Within PBEsol, Mo3ZrN4 in P-6m2 is found to have a lowest zone-centre optic mode frequency (negative when imaginary) of 94.46 cm⁻¹, a phonon resistivity ρ<sub>ph</sub> perpendicular to c at room temperature of 34.68 uOhm cm, a phonon-limited resistivity along the c axis at room temperature of 520.4 uOhm cm, a λ<sub>ep</sub> of 0.902 and a mean free path of electrons at room temperature of 3.239 nm.
beta-Ti3Au in Pm-3n was studied in PET-MAD-S 1.6 (machine-learned potential), where its lowest zone-centre optic mode frequency (negative when imaginary) equals 101.0 cm⁻¹.